| Formula | Symmetry | Case | Functional | Remark | Result |
|---|---|---|---|---|---|
| ordered Sn$_{0.1}$Si$_{0.3}$Ge$_{0.6}$ | Cm | at 4 GPa | hybrid DFT (HSE06) | - | cell parameter a 20.57 Å; unit-cell parameter b 3.961 Å; cell length c 5.608 Å; theoretical density 4.822 g cm⁻³; mean nearest-neighbour (NN) spacing 2.384 Å; d$_{min}$(Si–first shell) 2.362 Å |
| BaSrGe | Pnma | - | r2SCAN + spin-orbit coupling | The undoped crystal's own electrons and holes change the coefficient by 10 μV/K or more up to 10¹⁸ per cm³ at 300 K, up to 10¹⁹ at 600 K and up to 10²⁰ at 900 K, and the second set's often at heavier doping and lower temperature too. Those values, of which some even have their sign reversed, hang on the gap, and on giving electrons and holes the same relaxation time. r2SCAN usually makes a gap too narrow. HSE06 gives these bands a gap of 0.36 eV | undoped electrical conductivity over relaxation time along the a axis at 300 K 0.012 ×10¹⁸ per Ω m s; undoped electrical conductivity over relaxation time along the a axis at 600 K 0.21 ×10¹⁸ per Ω m s; undoped electrical conductivity over relaxation time along the a axis at 900 K 0.70 ×10¹⁸ per Ω m s; b-axis electrical conductivity per relaxation time σ/τ of the undoped material at 300 K 0.068 ×10¹⁸ per Ω m s; b-axis electrical conductivity per relaxation time σ/τ of the undoped material at 600 K 1.0 ×10¹⁸ per Ω m s; b-axis electrical conductivity per relaxation time σ/τ of the undoped material at 900 K 3.0 ×10¹⁸ per Ω m s |
| Ca$_3$BN$_3$ | P4/mmm | N$_{i}$ center | r2SCAN with HSE06 band edges | - | zero-phonon line energy E$_{ZPL}$ for capture of a hole by the defect with charge -1 0.70 eV; d$_{FC}$ (hole capture, initial charge state -1) 0.64 eV; average phonon energy for hole capture in charge state -1 83 meV; lower bound on the electron–phonon coupling strength (Huang–Rhys S) for hole capture at defect charge -1 7.7; crossing-point barrier for nonradiative multiphonon hole capture by the center in charge state -1 0.00 eV |
| CsNiF3 | R-3m | - | r2SCAN+U | - | formation energy -2.63 eV atom⁻¹ |